First-principles data

formula; symmetry; functional; result
Rb3K2CuAs2; R-3m; r2SCAN+rVV10; "energy above hull 0.0 meV/atom; cohesive energy 2.28 eV/atom; density 3.57 g/cm³"
tetragonal Cd₂TeSe; I4̄2d; r2SCAN+rVV10; "energy above hull 7 meV/atom; cohesive energy 2.58 eV/atom; density 5.71 g/cm³; formation energy with spin-orbit coupling -0.609 eV/atom"
triclinic C₇H₇N₁₃O₇; P1̄; r2SCAN+rVV10; "energy above hull 471 meV/atom; cohesive energy 4.61 eV/atom; density 1.99 g/cm³"
trigonal Rb₃Cd₂NiCl₉; P3̄m1; r2SCAN+U+rVV10; "energy above hull 31 meV/atom; density 3.67 g/cm³"
monoclinic CsLaVSe₄; P2₁/m; r2SCAN+rVV10; "energy above hull 62 meV/atom; cohesive energy 4.50 eV/atom; density 4.76 g/cm³"
monoclinic Sr₂Sb₂O₂Te₃; C2/m; r2SCAN+rVV10; "energy above hull 0.0 meV/atom; cohesive energy 4.05 eV/atom; density 5.71 g/cm³; formation energy with spin-orbit coupling -1.524 eV/atom"
C5H11Cl2N3; P21; r2SCAN+rVV10; "energy above hull 139 meV/atom; cohesive energy 4.20 eV/atom; density 1.49 g/cm³"